Simulation summary

Formula; Functional; Interface energy [J/m²]
PtIn2/SiGe (110) interface; DFT (r2SCAN); 0.85
VH2/c-BN (001) interface; DFT (r2SCAN); 3.26
La on ZnS(110); DFT (r2SCAN); -4.86
Zr2Ga/AlGaN2 (10-10) interface; DFT (r2SCAN); -0.33
HfRh3 on Ge(001); DFT (r2SCAN); 0.26
NiAs/AlAs (001) interface; DFT (r2SCAN); 1.03
VIr3 on β-Ga2O3(100); DFT (r2SCAN); 2.74
PtSb on Si(001); DFT (r2SCAN); 0.18
BaSi/SiGe (110) interface; DFT (r2SCAN); 0.410
Au/4H-SiC (0001) interface; DFT (r2SCAN); 1.38
TaAl3/GaN (0001) interface; DFT (r2SCAN); -0.53
Ni3Si/Si (001) interface, with segregated Ca; DFT (r2SCAN); 0.38
ScNiGa2/AlGaN2 (0001) interface; DFT (r2SCAN); 0.57
Sb/CdZnTe2 (110) interface; DFT (r2SCAN); 0.59
Pt2Si on ZnSe(001); DFT (r2SCAN); 0.92
PtGe/GaAs (001) interface; DFT (r2SCAN); 0.66
VB on α-Ga2O3(0001); DFT (r2SCAN); -0.27
Pd on Ga2AsP(110); DFT (r2SCAN); -1.72
PdZn/BeTe (001) interface; DFT (r2SCAN); 1.04
TiAl3 on 4H-SiC(0001); DFT (r2SCAN); 1.56
Ta5B6/SiGe (001) interface; DFT (r2SCAN); 1.69
Ni3Ge on Ga2AsSb(001); DFT (r2SCAN); 0.85
PdBi2/SiGe (001) interface; DFT (r2SCAN); 0.65
W/ZnO (000-1) interface; DFT (r2SCAN); 0.41